According to r2SCAN+U+rVV10, Tl₂NiMnCl₆ (space group P4/mmm) has a unit-cell volume of 234.3 Å³ and a number of atoms in the cell of 10.

According to r2SCAN+rVV10+SOC, PbCdS2 (space group R-3m) has a unit cell volume (hexagonal axes) of 274.8 Å³ and a number of atoms in the cell of 12.